SrCoAsO₅H(110) surface (space group P2₁2₁2₁), O termination above O, Sr and AsO₂ | r²SCAN+U | moment within spheres of topmost atoms (Co): 2.49 μB
cesium hexafluorocobaltate(IV) (space group Fm3̄m), (111) slab, Cs termination above 3 F | r²SCAN+U | moment within spheres of topmost atoms (Co): 0.91 μB
Mo₂Gd₂O₇(100) surface (space group I4₁/a), a half-occupied layer of O termination above a half-occupied layer of GdMo, a half-occupied layer of O and GdMoO₃ | r²SCAN+U | moment within spheres of topmost atoms (Mo): 1.09 μB | moment within spheres of topmost atoms (Gd): 6.79 μB
CuMnP₂O₈(011) surface (space group P2₁/m), O termination above Cu and O | r2SCAN | moment within spheres of topmost atoms (Cu): 0.63 μB | moment within spheres of topmost atoms (Mn): 2.57 μB
Ru₆MnSi₅(100) surface (space group Cmmm), Ru6MnSi5 termination above Ru6MnSi5 | r2SCAN | moment within spheres of topmost atoms (Mn): 3.98 μB
MoFeN₂(101̄0) surface (space group P6₃/mmc), N termination above FeMo | r2SCAN | moment within spheres of topmost atoms (Fe): 3.25 μB
UO2Br (space group Cmcm), (010) surface, ending in Br over UO | r²SCAN+rVV10 | moment within spheres of topmost atoms (U): 0.87 μB
FeTeO₃F(011) surface (space group P2₁/c), F termination above F and TeO | r²SCAN+U | moment within spheres of topmost atoms (Fe): 3.72 μB